Calculated properties

monoclinic Na4MgIn2TiSe2S6 (C2/m) by HSE06 -> magnetic moment per atom 0.00 Bohr magnetons per atom
monoclinic AgPdTe4 (C2/m) by r²SCAN+rVV10 -> calculated E_g 0.00 eV